Computed values

- Sr4RhNbO8 in Cmmm, hole-type charge carriers: HSE06 + spin-orbit coupling S (600 K, doping 1e+18 cm⁻³) 737 uV/K, S (600 K, doping 1e+19 cm⁻³) 539 uV/K, S (600 K, doping 1e+20 cm⁻³) 341 uV/K, S (600 K, doping 1e+21 cm⁻³) 148 uV/K